{"compound": "CuRh5Zn6", "space_group": "Immm, #71", "method": "DFT-r2SCAN", "distance between the nearest rhodium and zinc atoms [Å]": 2.53, "distance between the nearest copper and zinc atoms [Å]": 2.59}
{"compound": "Ag3MgSn2", "space_group": "Cmcm, #63", "method": "DFT-r2SCAN", "first-neighbor distance r(Ag–Ag) [Å]": 2.82, "distance between the nearest magnesium and silver atoms [Å]": 2.84, "distance between the nearest silver and tin atoms [Å]": 2.90}
{"compound": "LiHgGaCl4", "space_group": "C2/m", "method": "r2SCAN+rVV10", "distance between the nearest gallium and chlorine atoms [Å]": 2.18, "distance between the nearest lithium and chlorine atoms [Å]": 2.38, "distance between the nearest mercury and chlorine atoms [Å]": 3.49}
{"compound": "NpO6RhRu", "space_group": "P-31c, #163", "method": "DFT-r2SCAN", "distance between the nearest ruthenium and oxygen atoms [Å]": 2.02, "distance between the nearest rhodium and oxygen atoms [Å]": 2.04, "distance between the nearest neptunium and oxygen atoms [Å]": 2.09}
{"compound": "Ni5In", "space_group": "Cmmm", "method": "DFT-r2SCAN", "first-neighbor distance r(Ni–Ni) [Å]": 2.43, "distance between the nearest nickel and indium atoms [Å]": 2.57}
{"compound": "La4CuAu2Sb8", "space_group": "I-42m", "method": "r2SCAN+rVV10", "distance between the nearest copper and antimony atoms [Å]": 2.72, "distance between the nearest gold and antimony atoms [Å]": 2.73, "first-neighbor distance r(Sb–Sb) [Å]": 3.16, "distance between the nearest lanthanum and antimony atoms [Å]": 3.29}
{"compound": "FrPbSn", "space_group": "P4/nmm, #129", "method": "DFT-r2SCAN", "distance between the nearest lead and tin atoms [Å]": 3.15, "distance between the nearest francium and tin atoms [Å]": 4.04}
{"compound": "Li2CeS3", "space_group": "C2/m", "method": "DFT-r2SCAN", "distance between the nearest lithium and sulfur atoms [Å]": 2.68, "distance between the nearest cerium and sulfur atoms [Å]": 2.71}
{"compound": "Fe3H6NaO14S2", "space_group": "C2, #5", "method": "r2SCAN+U", "distance between the nearest hydrogen and oxygen atoms [Å]": 0.97, "distance between the nearest sulfur and oxygen atoms [Å]": 1.47, "distance between the nearest iron and oxygen atoms [Å]": 1.99, "distance between the nearest sodium and oxygen atoms [Å]": 2.63}
{"compound": "BiC2PbSc4", "space_group": "P-6m2, #187", "method": "DFT-r2SCAN", "distance between the nearest scandium and carbon atoms [Å]": 2.29, "distance between the nearest scandium and bismuth atoms [Å]": 3.19, "distance between the nearest scandium and lead atoms [Å]": 3.21}
{"compound": "Ag2Br8KRe", "space_group": "P-1, #2", "method": "r2SCAN+rVV10", "distance between the nearest rhenium and bromine atoms [Å]": 2.49, "distance between the nearest silver and bromine atoms [Å]": 2.65, "distance between the nearest potassium and bromine atoms [Å]": 3.22}
{"compound": "CaGa2O4", "space_group": "Pbcm", "method": "DFT-r2SCAN", "distance between the nearest gallium and oxygen atoms [Å]": 1.86, "distance between the nearest calcium and oxygen atoms [Å]": 2.33}